Simulation summary

Task: estimate the r²SCAN result for NaTlSe<sub>2</sub>O<sub>8</sub> (C2/m).
Answer: calculated minimum direct band gap with spin-orbit coupling 2.31 eV

Q: What does r²SCAN give for TaLiSiO<sub>5</sub> (C2/c)?
A: The calculated minimum direct band gap with spin-orbit coupling is 4.29 eV.

Task: estimate the r²SCAN result for OsLi<sub>4</sub>H<sub>6</sub> (R-3c).
Answer: calculated minimum direct band gap with spin-orbit coupling 2.90 eV

Task: estimate the r²SCAN result for Ag2W2O7 (C2/m).
Answer: calculated minimum direct band gap with spin-orbit coupling 2.20 eV